Simulation summary

PBEsol gives Zn substituting for Ga (site 4 of 4) in Ga4Al2P3Sb3 (space group P3m1) (1 in 12) a calculated highest occupied to lowest unoccupied eigenvalue gap of 0.000 eV.

PBEsol predicts that carbon incorporated on the nitrogen sublattice (site 1 of 3) in YSc4N5 (space group R-3m) (sublattice concentration 1/15) (remark: doubtful: the moment doesn't fit the electron count, so bands are partly filled on this k-mesh) has a calculated highest occupied to lowest unoccupied eigenvalue gap of 0.000 eV.